Calculated properties

NaBiCu2Cl6 (R-3), temperature: 300
functional: PET-OMAD, anharmonic (SCPH), static frequency at 300 K (on a structure that the potential relaxed and DFT didn't)
static frequency of the lowest optical mode at Γ at 300 K by SCPH in a learned potential: 35 cm⁻¹

LiCd4P3 (I-4m2), temperature: 300
functional: PET-OMAD, anharmonic (SCPH), static frequency at 300 K (on a structure that the potential relaxed and DFT didn't)
static frequency of the lowest optical mode at Γ at 300 K by SCPH in a learned potential: 32 cm⁻¹

CsF (Fm-3m), temperature: 300
functional: PET-MAD, anharmonic (SCPH), static frequency at 300 K (on a structure that the potential relaxed and DFT didn't)
static frequency of the lowest optical mode at Γ at 300 K by SCPH in a learned potential: 114 cm⁻¹

NaAg2BiCl6 (C2/m), temperature: 300
functional: PET-OMAD, anharmonic (SCPH), static frequency at 300 K (on a structure that the potential relaxed and DFT didn't)
static frequency of the lowest optical mode at Γ at 300 K by SCPH in a learned potential: 32 cm⁻¹

CsAgCl2 (I-4m2), temperature: 300
functional: PET-OMAD, anharmonic (SCPH), static frequency at 300 K (on a structure that the potential relaxed and DFT didn't)
static frequency of the lowest optical mode at Γ at 300 K by SCPH in a learned potential: 42 cm⁻¹

Hf3PdPt2Sn3 (P3m1), temperature: 300
functional: PET-OMAD, anharmonic (SCPH), static frequency at 300 K, on a structure that the potential relaxed and DFT didn't
static frequency of the lowest optical mode at Γ at 300 K by SCPH in a learned potential: 58 cm⁻¹

elpasolite K2NaScF6, temperature: 300
functional: PET-MAD, anharmonic (SCPH), static frequency at 300 K, on a structure that the potential relaxed and DFT didn't
static frequency of the lowest optical mode at Γ at 300 K by SCPH in a learned potential: -29 cm⁻¹